DFT results

At the PBEsol level, PtAu (Pmmn) shows a volume of the conventional unit cell of 63.91 Å³, a number of atoms in the cell of 4 and a volume per atom of 15.98 Å³.

At the SevenNet-l3i5 (machine-learned potential) level, CaAu (Cmcm) shows a volume of the conventional unit cell (Z = 4) of 207.1 Å³ and a volume per atom of 25.89 Å³.

At the r2SCAN+D3(BJ)+SOC level, Hf2CuGa (Fm-3m, #225) shows a volume of the conventional unit cell of 272.0 Å³ and a number of formula units Z of 4.

At the PBEsol level, InGaAlP3 (P3m1, #156) shows a volume of the conventional unit cell (6 atoms) of 131.5 Å³.

According to HSE06, Cs2GeCl5Br (I4mm) has a volume of the conventional unit cell (18 atoms) of 595.3 Å³.

According to r2SCAN+rVV10, Bi4SnS7 (Cm, #8) has a volume of the conventional unit cell of 604.6 Å³ and a number of atoms in the cell of 24.

According to vdW-DF3-opt2, sperrylite (PtAs2) has a volume of the conventional unit cell (Z = 4) of 219.1 Å³ and a volume per atom of 18.26 Å³.

At the MACE-MPA-0+D3(BJ) (machine-learned potential) level, SiSn (Cm, #8) shows a volume of the conventional unit cell of 422.4 Å³ and a number of atoms in the cell of 16.

At the PBEsol level, Ruddlesden-Popper Ba2ZrO4 shows a volume of the conventional unit cell of 232.0 Å³ and a number of atoms in the cell of 14.

At the r2SCAN level, SrLaAgSe3 (Cmcm, #63) shows a volume of the conventional unit cell of 667.1 Å³ and a number of atoms in the cell of 24.

At the HSE06+D3 level, Cs2NaSbCl6 double perovskite shows a volume of the conventional unit cell of 1212 Å³, a number of formula units Z of 4 and a volume per atom of 30.31 Å³.

According to AFQMC, perovskite KMgF3 has a volume of the conventional unit cell of 63.30 Å³ and a number of atoms in the cell of 5.